First-principles data

Compound  Symmetry  Functional  Remark  Total magnetic moment [μB/formula unit]
tetragonal Ce2Pt5RhB2  I4/mmm  DFT (PBEsol)  another spin order may be lower  1.09
orthorhombic Ti2BN  Pmma  r2SCAN meta-GGA  -  0.00
orthorhombic Pd14CuTe  Amm2  r2SCAN meta-GGA  -  2.57
Ni2In-type Cu2In  -  r2SCAN meta-GGA  -  0.00